First-principles data

Crystal, Symmetry, Method, Result
C12H14HgN6S2, #2, r2SCAN+rVV10, mean Bader basin volume (Hg) 23.3 Å³; mean Bader basin volume (C) 9.2 Å³; mean Bader basin volume (N) 16.6 Å³; mean Bader basin volume (H) 6.0 Å³; mean Bader basin volume (S) 26.6 Å³
Mn6TiGe6, #191, r²SCAN, mean Bader basin volume (Ti) 11.3 Å³; mean Bader basin volume (Mn) 11.2 Å³; mean Bader basin volume (Ge) 17.0 Å³